compound  space group  functional  ΔHf [eV/atom]  experiment
trigonal Al3AsP2  P3m1, no. 156  PET-OMat-S (machine-learned potential)  -0.57  -
orthorhombic thallium strontium chloride (Tl2SrCl4)  Amm2, no. 38  r²SCAN+rVV10  -1.87  -
TlI  Fd-3m  r²SCAN+rVV10  -0.39  TlI (Cmcm): formation enthalpy = -31.1 kcal/mol, or -0.674 eV/atom (298 K)
3R-zirconium(II) chloride  R3m, no. 160  r²SCAN+rVV10  -2.04  ZrCl2 (phase not stated): formation enthalpy = -120 kcal/mol (single crystal, 298.15 K)